According to DFT-r2SCAN, Be3Cd2Zn2Te7 (R3m) has a unit cell volume (hexagonal axes) of 1167 Å³ and a number of atoms in the cell of 42.
According to DFT-PBEsol, Ag2AlGaTe4 (I-4) has a unit cell volume of 477.9 Å³, a number of formula units Z of 2 and a volume per atom of 29.87 Å³.
According to PET-OMAD-S (machine-learned potential), Mg3Cu5 (C222) has a unit cell volume (Z = 2) of 221.2 Å³.
According to RPBE, Ba2CuTeO6 (C2/m) (remark: it relaxed far from the starting structure) has a unit cell volume of 640.8 Å³ and a number of atoms in the cell of 40.
According to MS2, cubic PbHfO3 (Pm-3m) has a unit cell volume of 70.22 Å³ and a number of atoms in the cell of 5.
At the DFT-PBEsol level, MgCd2O3 (Cm) shows a unit cell volume of 353.6 Å³ and a number of atoms in the cell of 24.
According to PET-OMat-S (machine-learned potential), Ti3RhIr8 (P2/m) has a unit cell volume (12 atoms) of 174.2 Å³.
At the PW91 level, Zr2V (P-6m2) shows a unit cell volume of 60.08 Å³ and a number of atoms in the cell of 3.
According to PBEsol+D3, ordered Sr0.25Ba0.75S (Cmmm) has a unit cell volume (16 atoms) of 482.1 Å³.
At the DFT-PBEsol level, YTiPt (P4/nmm) shows a unit cell volume of 125.9 Å³ and a number of formula units Z of 2.
At the EAM (force field) level, FeCoPtNi (Pmmm) shows a unit cell volume of 46.91 Å³, a number of formula units Z of 1 and a volume per atom of 11.73 Å³.
At the r²SCAN+rVV10 level, Tl3CeI7 (Cm) shows a unit cell volume (22 atoms) of 895.0 Å³.
At the LC-ωPBE level, Tl2SCl6 (Fm-3m) shows a unit cell volume (Z = 4) of 959.8 Å³.
At the DFT-HSE06 level, MoF3 (R-3c) (remark: not the ground state) shows a unit cell volume (hexagonal axes, Z = 6) of 356.3 Å³.
At the vdW-DF-C09 level, MgCuAgGeO4 (I-4) shows a unit cell volume (16 atoms) of 203.2 Å³.
According to DFT-PBE, WIr (Pm-3m) has a unit cell volume of 31.33 Å³, a number of atoms in the cell of 2 and a volume per atom of 15.67 Å³.
According to DFT-HSE06, KLu2FeS6 (R-3) has a unit cell volume (hexagonal axes, 30 atoms) of 769.3 Å³.
According to MACE-MPA-0 (machine-learned potential), InAlPSb (R3m) has a unit cell volume (hexagonal axes) of 329.0 Å³ and a number of atoms in the cell of 12.
At the DFT-HSE06 level, Bi3MoO7 (C2) shows a unit cell volume (Z = 4) of 653.4 Å³.
According to PET-OMat-S (machine-learned potential), Ga5N2P2Sb (I-4m2) has a unit cell volume (Z = 2) of 366.3 Å³ and a volume per atom of 18.31 Å³.
According to DFT-PBE, HfTiV2O8 (Cm) has a unit cell volume (24 atoms) of 295.0 Å³ and a volume per atom of 12.29 Å³.
At the DFT-r2SCAN level, Co3Ge (P63/mmc) shows a unit cell volume of 90.30 Å³, a number of formula units Z of 2 and a volume per atom of 11.29 Å³.
At the MACE-MPA-0 (machine-learned potential) level, TaVO4 (Cmmm) shows a unit cell volume of 138.6 Å³ and a number of atoms in the cell of 12.
At the DFT-HSE06 level, Cu2GaIn3 (P-4m2) shows a unit cell volume (6 atoms) of 120.4 Å³.